DFT results

| compound | space group | system | theory | remark | result |
|---|---|---|---|---|---|
| BaSr2F6 | I4/mmm, tetragonal | Li atom occupying a Sr lattice site (Li_Sr), in the growth that favours it most | r2SCAN with HSE06 band edges | further charges may be stable | formation energy (charge 0, Fermi level at VBM) 1.47 eV; formation energy (charge -1, Fermi level at VBM) 4.22 eV |
| Sb4As2Se3 | C2/m, monoclinic | As vacancy (V_As), in the growth that favours it most | r2SCAN+rVV10 with HSE06 band edges | further charges may be stable | formation energy (charge +3, Fermi level at VBM) 1.12 eV; formation energy (charge +1, Fermi level at VBM) 0.85 eV; formation energy (charge 0, Fermi level at VBM) 0.92 eV |
| Ba3Al(BO3)3 | R-3, rhombohedral | antisite B on the Al sublattice (B_Al), site 3a at 0 0 0, in the growth that favours it most | r2SCAN with HSE06 band edges | further charges may be stable | formation energy (charge 0, Fermi level at VBM) 2.69 eV; formation energy (charge -1, Fermi level at VBM) 7.94 eV; formation energy (charge -2, Fermi level at VBM) 13.41 eV; formation energy (charge -3, Fermi level at VBM) 19.36 eV; formation energy (charge -4, Fermi level at VBM) 25.86 eV |
| tetragonal strontium titanium oxide | I4/mcm, tetragonal | native O interstitial (O_i), in the growth that favours it most | r2SCAN with HSE06 band edges | further charges may be stable; By its imaginary polar vibration the perfect crystal would distort at 0 K, and these numbers are for the undistorted form | formation energy (charge 0, Fermi level at VBM) 2.81 eV; formation energy (charge -1, Fermi level at VBM) 5.31 eV; formation energy (charge -2, Fermi level at VBM) 7.09 eV |
| 4H-carborundum | - | Co atom occupying a C lattice site (Co_C), site 2a at 0 0 0.19, in the growth that favours it most | r2SCAN with HSE06 band edges | - | formation energy (charge +3, Fermi level at VBM) 2.90 eV; formation energy (charge +2, Fermi level at VBM) 2.82 eV; formation energy (charge +1, Fermi level at VBM) 3.35 eV; formation energy (charge 0, Fermi level at VBM) 5.73 eV; formation energy (charge -1, Fermi level at VBM) 8.34 eV; formation energy (charge -2, Fermi level at VBM) 12.04 eV |
| skutterudite cobalt triarsenide | - | P atom occupying an As lattice site (P_As), in the growth that favours it most | r2SCAN with HSE06 band edges | - | formation energy (charge 0, Fermi level at VBM) 0.16 eV |
| K2LiAlH6 | R-3m, rhombohedral | Ba atom occupying a K lattice site (Ba_K), site 6c at 0 0 0.13, in equilibrium with the phases into which the crystal would decompose | r2SCAN with HSE06 band edges | - | formation energy (charge +1, Fermi level at VBM) -2.06 eV; formation energy (charge 0, Fermi level at VBM) 1.53 eV |
| MgBeSn2P4 | I-4, tetragonal | Al atom occupying a Mg lattice site (Al_Mg), in the growth that favours it most | r2SCAN with HSE06 band edges | - | formation energy (charge +1, Fermi level at VBM) -0.92 eV; formation energy (charge 0, Fermi level at VBM) 0.93 eV |